DFT results

We ran r2SCAN+rVV10 on TaVO5 (100) with a monoclinic MoO2 (10-1) overlayer (remark: this method failed a lab check: work of separation) and found that its work per unit area to separate the interface into two free surfaces is 1.06 J/m2.
We ran r2SCAN on AgReO4 (I41/a) and found that its wavenumber ν̃ of the most intense IR line is 877 cm^-1, its band strength A of the most intense IR absorption is 1462 km/mol, its sum of IR intensities is 2543 km/mol and its highest infrared-active longitudinal optical mode frequency is 935 cm^-1.
We ran HSE06 on a substitutional Si impurity at the Al site (SiAl) in orthorhombic InAlN2 (Pmc2_1) (remark: further charges may be stable) and found that its trap level E_t − E_v (+/0) is 2.48 eV and its trap depth E_c − E_t (+/0) is 0.03 eV.
We ran r2SCAN+rVV10 on monoclinic KRhP2O7 (P2_1/c) and found that its total magnetic moment per atom is 0.0 μB/atom.
When a substitutional N impurity at the S site (NS) in monoclinic RbIn5S8 (C2/m) (most favourable growth environment for this defect, position 4i, (x, y, z) = (0.08, 0, 0.63)) is calculated with r2SCAN with HSE06 band edges, the E_form (E_F at midgap) is 2.67 eV.
When monoclinic Li3PuCl7 (Cm) is calculated with r2SCAN+rVV10, the effective valence band density of states (300 K) is 4.2e+19 cm⁻³, the splitting between the top valence band and the next same-spin band is 0.20 eV and the absolute energy difference between the majority- and minority-spin VBMs is 0.38 eV.
We ran r2SCAN+rVV10 on tetragonal HgZnTe2 (I-42d) (remark: without LO-TO splitting) and found that its highest optical phonon frequency at Γ is 185 cm^-1.
When L10 CuAu (P4/mmm) is calculated with r2SCAN, the total magnetic moment per atom is 0.0 μB/atom.
When BaLaInO4 (P21/c) is calculated with r2SCAN, the electron Fröhlich coupling constant is 2.02, the electron polaron binding energy E_p is 110 meV, the polaron mass for electrons is 0.60 m_e, the hole Fröhlich parameter α_h is 4.07, the E_b (hole polaron) is 230 meV and the average longitudinal optical (LO) phonon energy is 53 meV.
When MgFe4P12 (Im-3) is calculated with r2SCAN, the Fe-3d N(E_F) per eV per Fe atom is 0.96 and the P-3p N(E_F) per eV per P atom is 0.16.
We ran r2SCAN with HSE06 band edges on a substitutional Ce impurity at the Mg site (CeMg) in wolframite-type magnesium tungstate (remark: further charges may be stable) and found that its number of unpaired spins in charge state +2 is 0.00, its number of unpaired spins in charge state +1 is 1 and its number of unpaired spins in charge state 0 is 2.
We ran r2SCAN on monoclinic NaTlFe2S4 (Cm) (remark: not the ground state; doubtful) and found that its average distance between Tl and its 6 nearest neighbours is 3.139 Å and its average distance between Na and its 6 nearest neighbours is 3.086 Å.
We ran r2SCAN on a RuGa/AlGaAs2 (110) stack and found that its interface energy is 0.89 J/m2.
When Ca2NiTeO6 (P21/c) is calculated with HSE06, the high-frequency relative permittivity is 3.76, the RI is 1.94, the birefringence Δn is 0.011, the sub-gap reflectivity R is 0.102 and the electronic polarizability is 13.3 Å³ per formula unit.
When orthorhombic Ca2CuAg (Amm2) is calculated with r2SCAN, the interband contribution to ε_2 at 0.5 eV is 35, the interband contribution to ε_2 at 0.75 eV is 44, the interband contribution to ε_2 at 1 eV is 25, the interband contribution to ε_2 at 1.25 eV is 15, the interband contribution to ε_2 at 1.5 eV is 12 and the interband contribution to ε_2 at 2 eV is 11.
When monoclinic Zn2HgSe2Te (Cm) is calculated with PBEsol, the arithmetic mean of the Voigt and Reuss shear moduli is 21.96 GPa, the E_VRH is 58.21 GPa, the Poisson's ratio (Hill) is 0.325, the longitudinal wave speed c_L in a polycrystal is 3.601 km s⁻¹ and the shear sound speed (polycrystalline) is 1.833 km s⁻¹.